First-principles data

## orthorhombic CoGa₂O₆ (space group Pnnm), spin-paired calculation
r²SCAN results
cell volume per atom: 10 A^3/atom